DFT results

crystal; symmetry; method; net spin moment [Bohr magnetons per atom]
Rh2VSn; I4/mmm; r2SCAN; 0.47